Calculations on ordered W₀.₇₅Mo₀.₂₅S₂ (P6̄m2) with r²SCAN+D3(BJ) yield a unit-cell edge length a of 3.169 Å and a c-axis length of 24.75 Å. With HSE06 + SOC, we obtain for hole carriers in BaYAgSe₂S (Cmcm) a maximum S²σ/τ at 300 K of 5.2 ×10¹⁰ W/(m K² s), a maximum S²σ/τ at 600 K of 15 ×10¹⁰ W/(m K² s) and a maximum S²σ/τ at 900 K of 29 ×10¹⁰ W/(m K² s). Calculations on DyPt₄In (F4̄3m) with r²SCAN yield an E_form of -0.9 eV atom⁻¹. With r²SCAN, we obtain for Ti₆SnBi₂ (P6̄2m) an ε_1 at 633 nm of 0.55 and an ε_2 at 633 nm of 13. Calculations on BaSr2InO (P4/mmm) with revTPSS yield a mean atomic volume of 30 Å³/atom. Calculations on B27 TiSi with r²SCAN yield an ε_2^inter(0.5 eV) of 73, an ε_2^inter(0.75 eV) of 47, an ε_2^inter(1 eV) of 39, an ε_2^inter(1.25 eV) of 31, an ε_2^inter(1.5 eV) of 25 and an ε_2^inter(2 eV) of 19. Calculations on the Ca₁₀(PO₄)₆Se(011̄1) surface (P3̄) (outermost layer a half layer of O, subsurface a half layer of Ca, a half layer of O and O, from the bulk band edges) with r²SCAN yield a surface ionization potential of 4.9 eV. With r²SCAN+rVV10, we obtain for rhombohedral Bi2Se3 (R-3m) an interlayer sliding barrier of 2.60 meV Å⁻². Calculations on a Zr₂Ag/GaN(101̄0) Schottky junction with r²SCAN yield a γ_int of -0.72 J/m^2. Calculations on Sn₂Te₅ (C2/m) with HSE06 + SOC yield an undoped Seebeck coefficient along the third-best conducting direction at 300 K of -79 uV/K, an undoped Seebeck coefficient along the third-best conducting direction at 600 K of -46 uV/K and an undoped Seebeck coefficient along the third-best conducting direction at 900 K of -37 uV/K. Calculations on AgFe(SO₄)₂ (C2/m) with r²SCAN+U shifted to the HSE06 gap yield a computed energy difference ΔE (absorption onset minus band gap) of 0.00 eV, a direct absorption edge (α = 10 μm⁻¹) of 2.70 eV, a direct absorption coefficient at 589 nm of 0.00 per μm and a limiting efficiency of a 0.5-micrometre-thick solar cell based on the direct absorption spectrum of 10.0 %. With r²SCAN+U, we obtain for BaCuO2(O2) (P-1) a bulk modulus B of 48 GPa. Calculations on Ag2CuSn2 (I4/mmm) with r²SCAN yield a DOS near E_F (about ±0.2 eV) of 0.344 states/eV per atom. Calculations on Mg₃Ir (P6₃cm) with r²SCAN yield a bulk modulus B of 81 GPa. Calculations on ordered Hg₀.₂₅Cd₀.₇₅Te (P4̄m2) with r²SCAN+rVV10 and r²SCAN yield a maximum longitudinal piezoelectric stress coefficient of 0.11 C/m², a maximum longitudinal piezoelectric strain coefficient of 2.8 pC/N, a largest piezoelectric shear constant d of 5.0 pC/N, a magnitude of the piezoelectric charge constant under hydrostatic pressure of 0.0 pC/N, an effective g_33 along the optimum direction of 24.3 mV m/N and a max. thickness-mode k² of 0.1 %. Calculations on Pd₅AuAl₃ (P6₃/mcm) with r²SCAN yield a N(E_F) of 0.32 per eV per atom.